Simulation summary

Compound, Symmetry, Method, Mean energy of a set of vacancies [eV]
NiGe2, Cmce, DFT (r2SCAN), 0.49
HfAgGa2, P4/mmm, DFT (r2SCAN), 1.22
Co3Sn2, R-3m, DFT (r2SCAN), 0.90
Y2HfCu4Ge4, Imm2, DFT (r2SCAN), 1.02
ordered HfGa0.5Al0.5, P4/mmm, DFT (r2SCAN), 1.54